Q: What does AM05 give for Cu₂Al₉ (P2₁/c, monoclinic)?
A: The density of electronic states g(E) within roughly 0.4 eV on either side of the Fermi level is 0.341 states/eV per atom.

Q: What does HSE06 + SOC give for p-type conduction in SrP₂O₆ (P2₁/c, monoclinic) (remark: The holes are so heavy that they may hop rather than move in bands, which the calculation assumes)?
A: The thermopower at 300 K for a doping level of 1e+18 cm⁻³ is 739 μV/K, the thermopower at 300 K for a doping level of 1e+19 cm⁻³ is 541 μV/K, the thermopower at 300 K for a doping level of 1e+20 cm⁻³ is 343 μV/K and the thermopower at 300 K for a doping level of 1e+21 cm⁻³ is 152 μV/K.

Task: estimate the r2SCAN+rVV10 result for ordered HgGeAs₁.₅P₀.₅ (C2, monoclinic) (300 K) (remark: metallic, and in good metals electrons carry most of the heat; the lattice part leaves out scattering by electrons, so may be too high).
Answer: lattice thermal conductivity κL of an individual 100 nm crystallite along the a axis 0.84 W m-1 K-1, lattice thermal conductivity along the b axis within a single 100 nm grain 0.89 W m-1 K-1 and c-axis lattice thermal conductivity of a single 100 nm grain 0.90 W m-1 K-1

Task: estimate the r2SCAN+U result for Cs₂NaMnF₆ (C2/m, monoclinic).
Answer: Mn rms displacement from equilibrium along a, ⟨u_a²⟩^(1/2), at 298 K 0.098 Å, √⟨u_b²⟩ of Mn at 298 K 0.097 Å, rms thermal displacement of Mn atoms parallel to c at 298 K 0.095 Å, F rms displacement from equilibrium along a, ⟨u_a²⟩^(1/2), at 298 K 0.133 Å, √⟨u_b²⟩ of F at 298 K 0.135 Å and rms thermal displacement of F atoms parallel to c at 298 K 0.136 Å

Task: estimate the r2SCAN+rVV10 and r2SCAN result for GaSeF (Pnnm, orthorhombic).
Answer: Fröhlich α (electrons) 1.34, electron polaron stabilization energy 40 meV, m*_pol (electron) 0.35 m_e, Frohlich coupling strength for holes 3.05, h⁺ polaron binding energy 95 meV and effective longitudinal optical phonon frequency 29 meV

Q: What does HSE06+D3 give for Cr2Sb2O11 (R-3m)?
A: The HSE06 maximum zone-center phonon frequency without the non-analytical term correction is 1136 cm⁻¹.

Task: estimate the r2SCAN+rVV10 result for the cubic LiZn(100)/tetragonal thorium oxytelluride (001) interface.
Answer: shortest interatomic distance across the interface 2.78 Å and interface dipole -1.11 eV

Task: estimate the r2SCAN+rVV10 result for PtSn₂O₆ (P4₂/mnm, tetragonal).
Answer: shear elastic modulus 92 GPa and Young's modulus of elasticity 244 GPa

Q: What does HSE06 hybrid DFT give for Cr substituting for Sb (3-fold site) in Sb₄Te₃ (R-3m, rhombohedral) (1/16 substitution) (remark: doubtful: it includes the strain energy of another functional's geometry)?
A: The substitution energy E_sub is 0.63 eV.

Task: estimate the r2SCAN+rVV10 result for KP₅ (Pmc2₁, orthorhombic).
Answer: me*[001] 0.51 m_e, conduction-band effective mass along a 1.4 m_e and me*[010] 2.0 m_e

Task: estimate the HSE06 hybrid DFT result for MgPtO₃ (R-3, rhombohedral).
Answer: calculated band gap 3.92 eV

Task: estimate the r2SCAN+U result for MgNiP₂O₇ (P-1, triclinic).
Answer: shear elastic modulus 43.8 GPa, Young's modulus of elasticity 107 GPa, negative ratio of transverse to axial strain 0.23, mass density 3.55 g/cm³, B 38.4 GPa and universal elastic anisotropy index 6.1

Task: estimate the r2SCAN meta-GGA result for La₃SnO₃ (C2/m, monoclinic) (remark: has imaginary modes).
Answer: most negative phonon frequency -26 cm⁻¹

Task: estimate the r2SCAN meta-GGA result for Ti₂VSe₄ (C2/m, monoclinic).
Answer: electron effective mass at 6° from the normal to the ab plane 1.5 m_e, effective mass of electrons at an angle of 6° to the crystallographic a axis 3.3 m_e and me*[010] 5.1 m_e

Task: estimate the r2SCAN+rVV10 result for Tl₅AgI₄Br₂ (Amm2, orthorhombic).
Answer: occupied I 5p band centre relative to the VBM -1.85 eV, 4p orbital population per Br atom (occupied states) 5.4 and occupied Br 4p band centre relative to the VBM -2.10 eV

Task: estimate the r2SCAN meta-GGA result for AgBi₂RuO₆ (R3, rhombohedral).
Answer: asymptotic Curie temperature -347 K

Task: estimate the r2SCAN+U+rVV10 shifted to the HSE06 gap result for NaTlFe₂Cl₈ (C2/m, monoclinic).
Answer: direct optical absorption onset E_onset at 1 μm⁻¹ 3.38 eV, calculated absorption threshold measured from the band-gap energy 0.05 eV, direct optical absorption onset E_onset at 10 μm⁻¹ 3.53 eV, linear absorption coefficient (direct transitions, 589 nm) 0.00 per μm and theoretical maximum power conversion efficiency of a 0.5 μm thick solar cell from direct absorption 1.7 %

Q: What does r2SCAN+rVV10 with HSE06 band edges give for cubic HfRu(110) on tetragonal Ba₂ZrO₄(001) (remark: this method failed a lab check: a barrier's change between two metals on one substrate)?
A: The n-type Schottky barrier height is 0.488 eV and the p-type Schottky barrier height is 4.12 eV.

Q: What does r2SCAN meta-GGA give for o-P₂O₅?
A: The mass density is 2.66 g/cm³, the energy above the convex hull of competing phases is 7 meV atom⁻¹ and the energy of cohesion is 5.11 eV per atom.
Experiment gives it a density of 2.72 g/cm³ (O-form, orthorhombic). Experiment gives P4O10 (phase not stated) a cohesive energy of 6734.3 kJ/mol (enthalpy of atomisation at 298.15 K).

Q: What does r2SCAN meta-GGA give for ordered Sn₀.₁₂₅Ge₀.₈₇₅ (P-43m, cubic)?
A: The mass density is 5.35 g/cm³, the energy above the convex hull of competing phases is 35 meV atom⁻¹ and the energy of cohesion is 3.77 eV per atom.

Task: estimate the r2SCAN meta-GGA result for Ti6NiTe2 (P-62m).
Answer: 450 nm reflectance 51 %, 550 nm reflectance 49 %, 633 nm reflectance 56 % and 650 nm reflectance 57 %

Task: estimate the r2SCAN meta-GGA result for Ba₃Pt₂Cu (Pnma, orthorhombic).
Answer: 5p orbital population per Ba atom (occupied states) 6.0, mean energy of the filled barium 5p states measured from the Fermi level -13.99 eV, 5d orbital population per Pt atom (occupied states) 9.5, mean energy of the filled platinum 5d states measured from the Fermi level -2.77 eV, 3d orbital population per Cu atom (occupied states) 9.8 and mean energy of the filled copper 3d states measured from the Fermi level -2.75 eV

Task: estimate the SevenNet-0 (machine-learned potential) result for BaCu2GaS4 (I-42m).
Answer: heat of formation -0.84 eV per atom

Task: estimate the r2SCAN meta-GGA result for La₄CO₂S (P2/m, monoclinic).
Answer: imaginary part of the dielectric constant due to interband transitions at 0.5 eV 15, imaginary part of the dielectric constant due to interband transitions at 0.75 eV 5.5, imaginary part of the dielectric constant due to interband transitions at 1 eV 4.5, imaginary part of the dielectric constant due to interband transitions at 1.25 eV 4.2, imaginary part of the dielectric constant due to interband transitions at 1.5 eV 4.8 and imaginary part of the dielectric constant due to interband transitions at 2 eV 3.8

Q: What does r2SCAN+rVV10 give for the tetragonal tin(110)/orthorhombic germanium selenide (100) interface (remark: this method failed a lab check: work of separation)?
A: The work of separation per unit area is 0.47 J/m^2.

Task: estimate the r2SCAN meta-GGA result for Ti7As4 (C2/m).
Answer: mean atoms-in-molecules (AIM) basin volume for Ti 12.1 Å^3 and mean atoms-in-molecules (AIM) basin volume for As 23.3 Å^3

Task: estimate the HSE06 hybrid DFT result for Na₃AlP₂ (Ibam, orthorhombic).
Answer: calculated band gap 2.19 eV

Task: estimate the r2SCAN meta-GGA result for the (100) BiInTaO₆ surface (P4₂nm, tetragonal) (terminated by O over 2 O).
Answer: E_vac − EF 7.12 eV

Q: What does r2SCAN meta-GGA give for the (110) surface of TiW2Fe (Fm-3m)?
A: The surface energy σ is 2.61 J/m^2.

Task: estimate the r2SCAN+rVV10 shifted to the HSE06 gap result for LiAgI2 (P3m1).
Answer: direct optical absorption onset E_onset at 1 μm⁻¹ 3.38 eV, calculated absorption threshold measured from the band-gap energy 0.03 eV, direct optical absorption onset E_onset at 10 μm⁻¹ 4.42 eV, linear absorption coefficient (direct transitions, 589 nm) 0.00 per μm and theoretical maximum power conversion efficiency of a 0.5 μm thick solar cell from direct absorption 1.7 %

Q: What does r2SCAN+U give for CrHfSbO6 (Pnc2) (remark: without scattering by spins)?
A: The a-axis lattice thermal conductivity κ_lat at 300 K (r2SCAN+U, phonon BTE) is 14.54 W m-1 K-1, the κ_lat,b (300 K, BTE, r²SCAN+U) is 12.76 W m-1 K-1, the κph ∥ c (300 K, BTE, r2SCAN with Hubbard U) is 8.70 W m-1 K-1, the largest principal value of the r2SCAN+U BTE lattice thermal conductivity tensor at 300 K is 14.54 W m-1 K-1 and the κl,avg (300 K, isotopically pure, BTE, r²SCAN+U) is 12.11 W m-1 K-1.

Task: estimate the r2SCAN meta-GGA result for ZrPdPt₄ (Cmcm, orthorhombic).
Answer: modulus of the palladium nuclear quadrupole coupling e²Qq/h 84.2 MHz and maximum palladium nuclear quadrupole resonance (NQR) frequency 25.3 MHz